## WSSe (P-6m2)
optB88-vdW results
unit cell volume (6 atoms): 119.5 Å³
volume per atom: 19.91 Å³

## Mg4SSe3 (Amm2)
DFT-r2SCAN results
unit cell volume (16 atoms): 403.8 Å³